compound	symmetry	functional	result
rhombohedral Al₁₅HfTb₄	R-3m, no. 166	r2SCAN	unscreened Drude plasma frequency ħω_p 3.97 eV; lowest principal unscreened plasma frequency 3.54 eV; lowest bulk plasmon energy 15.34 eV; absorptance averaged over the solar spectrum in the opaque limit 38 %; daylight transmittance of a 10 nm film 16 %; bandwidth of hyperbolic dispersion 0.00 eV
orthorhombic Al₂InY₆	Immm, no. 71	r2SCAN	unscreened Drude plasma frequency ħω_p 1.33 eV; lowest principal unscreened plasma frequency 1.27 eV; lowest bulk plasmon energy 12.53 eV; −Re(ε)/Im(ε) at a wavelength of 633 nm 0.28; absorptance averaged over the solar spectrum in the opaque limit 44 %; daylight transmittance of a 10 nm film 34 %
tetragonal Al₃Cu₄GaY₂	P-4m2, no. 115	r2SCAN	unscreened Drude plasma frequency ħω_p 5.71 eV; lowest principal unscreened plasma frequency 5.06 eV; lowest bulk plasmon energy 14.16 eV; −Re(ε)/Im(ε) at a wavelength of 633 nm 1.2; absorptance averaged over the solar spectrum in the opaque limit 34 %; daylight transmittance of a 10 nm film 51 %
tetragonal HfRh₉Sc₂	P4/mmm, no. 123	r2SCAN	unscreened Drude plasma frequency ħω_p 5.73 eV; lowest principal unscreened plasma frequency 5.62 eV; lowest bulk plasmon energy 9.89 eV; −Re(ε)/Im(ε) at a wavelength of 633 nm 0.87; absorptance averaged over the solar spectrum in the opaque limit 31 %; daylight transmittance of a 10 nm film 24 %